formula & space group & functional & result \\
\hline
Sn3Sb & Pmmm & DFT-LDA & cell volume V (4 atoms) 109.2 Å³ \\
K$_{2}$TaNbO$_{6}$ & R3, #146 & DFT (PBEsol) & conventional cell volume (hexagonal axes) 451.2 Å³; number of formula units Z 3 \\
B32 LiZn & - & DFT (PBEsol) & cell volume V (Z = 8) 220.3 Å³ \\
ThCr$_{2}$Si$_{2}$C & P4/mmm, #123 & r²SCAN+rVV10 & conventional cell volume (6 atoms) 86.28 Å³ \\
BeCO3 & P4122 & r²SCAN+rVV10 & unit cell volume 200.4 Å³; number of formula units Z 4 \\
InAlP$_{2}$ & P-4m2, #115 & PET-MAD-S 1.6 (machine-learned potential) & cell volume V (4 atoms) 91.87 Å³ \\
CaZnTe$_{2}$ & P-31m, #162 & AM05 & conventional cell volume 334.5 Å³; number of formula units Z 3; volume per atom 27.87 Å³ \\
Sr$_{2}$GeO$_{4}$ & P2$_{1}$/c, #14 & DFT (r2SCAN) & volume of the unit cell 417.2 Å³; number of atoms in the cell 28; volume per atom 14.90 Å³ \\
NbP & I4$_{1}$md, #109 & r²SCAN+rVV10 & unit cell volume 127.0 Å³; number of formula units Z 4; volume per atom 15.87 Å³ \\
Ge7C & P-43m & DFT (PBEsol) & unit cell volume (Z = 1) 158.7 Å³ \\
TiMo$_{3}$S$_{5}$Se$_{3}$ & P3m1, #156 & optPBE-vdW & volume of the unit cell 239.1 Å³; number of atoms in the cell 12 \\
Ti$_{2}$CoMg & F-43m, #216 & DFT (PBEsol) & unit-cell volume 237.0 Å³; number of atoms in the cell 16; volume per atom 14.81 Å³ \\
Zr$_{4}$AlC$_{2}$ & Cmcm, #63 & DFT (r2SCAN) & unit cell volume (Z = 4) 468.7 Å³; volume per atom 16.74 Å³ \\
PtAlO2 & R-3m & SevenNet-0 (machine-learned potential) & unit cell volume (hexagonal axes, 12 atoms) 129.5 Å³ \\
ScH$_{3}$O$_{3}$ & P6$_{3}$/m, #176 & SevenNet-0 (machine-learned potential) & cell volume 112.5 Å³; number of atoms in the cell 14 \\
CsRbZnS & F-43m, #216 & DFT (PBEsol) & unit cell volume 521.1 Å³; number of atoms in the cell 16 \\
K$_{2}$ClBr & R-3m, #166 & vdW-DF-cx & unit-cell volume (hexagonal axes) 405.0 Å³; number of formula units Z 3; volume per atom 33.75 Å³ \\
Y$_{3}$Ag$_{3}$Si$_{2}$Ge & P-62m, #189 & PET-OMat-S (machine-learned potential) & volume of the unit cell (9 atoms) 184.1 Å³ \\
Tl2CdHfO4 & P2/m & HSE06+D3 & unit cell volume (16 atoms) 248.5 Å³ \\
ScTa$_{4}$C$_{4}$ & C2/m, #12 & DFT (r2SCAN) & unit cell volume (18 atoms) 221.6 Å³ \\
Co$_{2}$NbV & P4/mmm, #123 & PET-OMat-S (machine-learned potential) & conventional cell volume 52.01 Å³; number of formula units Z 1 \\
HgNbS$_{2}$ & Pmc2$_{1}$, #26 & r²SCAN+rVV10 & conventional cell volume (8 atoms) 171.4 Å³ \\
Li2MnGeO4 & Pmn21 & r²SCAN+U & cell volume 178.1 Å³; number of formula units Z 2; volume per atom 11.13 Å³ \\
YScCo2Ge2 & P-3m1 & DFT (r2SCAN) & unit cell volume (6 atoms) 101.9 Å³; volume per atom 16.98 Å³ \\
zinc-blende SiGe & - & DFT (r2SCAN) & unit cell volume 171.3 Å³; number of formula units Z 4; volume per atom 21.41 Å³ \\
SrTiO$_{3}$ & P4mm, #99 & MACE-MPA-0 (machine-learned potential) & unit cell volume 61.83 Å³; number of formula units Z 1; volume per atom 12.37 Å³ \\
Heusler Ni$_{2}$ZnGe & - & rSCAN & cell volume 188.7 Å³; number of formula units Z 4; volume per atom 11.79 Å³ \\
SrAg$_{3}$O$_{4}$ & Pm-3n, #223 & r²SCANh & volume of the unit cell (16 atoms) 220.6 Å³ \\
AlInWO6 & P312, trigonal & LAK & unit cell volume 96.42 Å³; number of formula units Z 1; volume per atom 10.71 Å³ \\
Zn$_{3}$ScGaO$_{6}$ & R3m, #160 & DFT (PBE) & conventional cell volume (hexagonal axes) 404.8 Å³; number of atoms in the cell 33 \\
NiZnAs & F-43m, #216 & hybrid DFT (HSE06) & unit-cell volume 177.0 Å³; number of formula units Z 4; volume per atom 14.75 Å³ \\
diamond cubic Si & Fd-3m, #227 & DFT (r2SCAN) & unit cell volume (8 atoms) 161.0 Å³ \\